DFT results

Compound; Symmetry; Method; Result; experiment
intermetallic Hf3Ag2; #139; r²SCAN; "reflectance (λ = 450 nm) 51 %; reflectance (λ = 550 nm) 54 %; reflectance (λ = 633 nm) 57 %; reflectance (λ = 650 nm) 56 %"; -
ordered In0.8Ga0.2Sb; #166; MGGAC; calculated band gap 0.00 eV; In0.8Ga0.2Sb (alloy, F-43m): band gap 0.23 eV (polycrystal, 300 K, electrical and optical)